Q: What does DFT-r2SCAN give for MgHfNiCu (F-43m, No. 216)?
A: The imaginary part of the dielectric constant due to interband transitions at 0.5 eV is 100, the imaginary part of the dielectric constant due to interband transitions at 0.75 eV is 40, the imaginary part of the dielectric constant due to interband transitions at 1 eV is 19, the imaginary part of the dielectric constant due to interband transitions at 1.25 eV is 12, the imaginary part of the dielectric constant due to interband transitions at 1.5 eV is 8.7 and the imaginary part of the dielectric constant due to interband transitions at 2 eV is 11.

Task: estimate the DFT-r2SCAN result for HfIr (P2_1/m, No. 11).
Answer: imaginary part of the dielectric constant due to interband transitions at 3 eV 17 and imaginary part of the dielectric constant due to interband transitions at 5 eV 16

Q: What does DFT-r2SCAN give for PtAgAu (C2/m, No. 12)?
A: The imaginary part of the dielectric constant due to interband transitions at 3 eV is 11 and the imaginary part of the dielectric constant due to interband transitions at 5 eV is 5.2.

Q: What does DFT-r2SCAN give for HfTi5Ga6 (Immm, No. 71)?
A: The imaginary part of the dielectric constant due to interband transitions at 0.5 eV is 22, the imaginary part of the dielectric constant due to interband transitions at 0.75 eV is 21, the imaginary part of the dielectric constant due to interband transitions at 1 eV is 15, the imaginary part of the dielectric constant due to interband transitions at 1.25 eV is 20, the imaginary part of the dielectric constant due to interband transitions at 1.5 eV is 21 and the imaginary part of the dielectric constant due to interband transitions at 2 eV is 17.

Task: estimate the DFT-r2SCAN result for Mg14CuGa (P-6m2, No. 187).
Answer: imaginary part of the dielectric constant due to interband transitions at 0.5 eV 149, imaginary part of the dielectric constant due to interband transitions at 0.75 eV 114, imaginary part of the dielectric constant due to interband transitions at 1 eV 76, imaginary part of the dielectric constant due to interband transitions at 1.25 eV 59, imaginary part of the dielectric constant due to interband transitions at 1.5 eV 39 and imaginary part of the dielectric constant due to interband transitions at 2 eV 13

Q: What does DFT-r2SCAN give for Hf3TiC2Sb2 (P3m1, No. 156)?
A: The imaginary part of the dielectric constant due to interband transitions at 0.5 eV is 42, the imaginary part of the dielectric constant due to interband transitions at 0.75 eV is 34, the imaginary part of the dielectric constant due to interband transitions at 1 eV is 28, the imaginary part of the dielectric constant due to interband transitions at 1.25 eV is 25, the imaginary part of the dielectric constant due to interband transitions at 1.5 eV is 25 and the imaginary part of the dielectric constant due to interband transitions at 2 eV is 15.

Q: What does DFT-r2SCAN give for Pd8Bi4S (Pmm2)?
A: The imaginary part of the dielectric constant due to interband transitions at 3 eV is 13 and the imaginary part of the dielectric constant due to interband transitions at 5 eV is 6.6.

Task: estimate the DFT-r2SCAN result for TlSc3N2 (P6_3/mmc, No. 194).
Answer: imaginary part of the dielectric constant due to interband transitions at 0.5 eV 21, imaginary part of the dielectric constant due to interband transitions at 0.75 eV 11, imaginary part of the dielectric constant due to interband transitions at 1 eV 8.1, imaginary part of the dielectric constant due to interband transitions at 1.25 eV 14, imaginary part of the dielectric constant due to interband transitions at 1.5 eV 21 and imaginary part of the dielectric constant due to interband transitions at 2 eV 15

Task: estimate the DFT-r2SCAN result for Sc5SiS5 (C2/m, No. 12).
Answer: imaginary part of the dielectric constant due to interband transitions at 0.5 eV 3.7, imaginary part of the dielectric constant due to interband transitions at 0.75 eV 2.8, imaginary part of the dielectric constant due to interband transitions at 1 eV 3.0, imaginary part of the dielectric constant due to interband transitions at 1.25 eV 4.1, imaginary part of the dielectric constant due to interband transitions at 1.5 eV 6.6 and imaginary part of the dielectric constant due to interband transitions at 2 eV 6.6

Q: What does DFT-r2SCAN give for Y3Ir2Sn4 (C2/m)?
A: The imaginary part of the dielectric constant due to interband transitions at 3 eV is 15 and the imaginary part of the dielectric constant due to interband transitions at 5 eV is 10.

Q: What does DFT-r2SCAN give for La5Pt5Au2 (C2/m, No. 12)?
A: The imaginary part of the dielectric constant due to interband transitions at 0.5 eV is 81, the imaginary part of the dielectric constant due to interband transitions at 0.75 eV is 43, the imaginary part of the dielectric constant due to interband transitions at 1 eV is 22, the imaginary part of the dielectric constant due to interband transitions at 1.25 eV is 17, the imaginary part of the dielectric constant due to interband transitions at 1.5 eV is 14 and the imaginary part of the dielectric constant due to interband transitions at 2 eV is 13.

Q: What does r2SCAN+rVV10 give for Te (Pm-3m, No. 221)?
A: The imaginary part of the dielectric constant due to interband transitions at 0.5 eV is 67, the imaginary part of the dielectric constant due to interband transitions at 0.75 eV is 17, the imaginary part of the dielectric constant due to interband transitions at 1 eV is 5.9, the imaginary part of the dielectric constant due to interband transitions at 1.25 eV is 2.9, the imaginary part of the dielectric constant due to interband transitions at 1.5 eV is 1.6 and the imaginary part of the dielectric constant due to interband transitions at 2 eV is 0.68.

Task: estimate the DFT-r2SCAN result for CaAu2AlSi (I-4m2).
Answer: imaginary part of the dielectric constant due to interband transitions at 0.5 eV 44, imaginary part of the dielectric constant due to interband transitions at 0.75 eV 17, imaginary part of the dielectric constant due to interband transitions at 1 eV 17, imaginary part of the dielectric constant due to interband transitions at 1.25 eV 20, imaginary part of the dielectric constant due to interband transitions at 1.5 eV 26 and imaginary part of the dielectric constant due to interband transitions at 2 eV 19

Q: What does DFT-r2SCAN give for Sr2MgZn3Sn4 (P-4m2, No. 115)?
A: The imaginary part of the dielectric constant due to interband transitions at 0.5 eV is 19, the imaginary part of the dielectric constant due to interband transitions at 0.75 eV is 15, the imaginary part of the dielectric constant due to interband transitions at 1 eV is 11, the imaginary part of the dielectric constant due to interband transitions at 1.25 eV is 8.5, the imaginary part of the dielectric constant due to interband transitions at 1.5 eV is 15 and the imaginary part of the dielectric constant due to interband transitions at 2 eV is 22.

Q: What does DFT-r2SCAN give for CaNi4Si6 (I-42m, No. 121)?
A: The imaginary part of the dielectric constant due to interband transitions at 3 eV is 20 and the imaginary part of the dielectric constant due to interband transitions at 5 eV is 9.6.

Task: estimate the DFT-r2SCAN result for CaMg5Au6 (P2/m, No. 10).
Answer: imaginary part of the dielectric constant due to interband transitions at 0.5 eV 82, imaginary part of the dielectric constant due to interband transitions at 0.75 eV 56, imaginary part of the dielectric constant due to interband transitions at 1 eV 47, imaginary part of the dielectric constant due to interband transitions at 1.25 eV 28, imaginary part of the dielectric constant due to interband transitions at 1.5 eV 21 and imaginary part of the dielectric constant due to interband transitions at 2 eV 9.9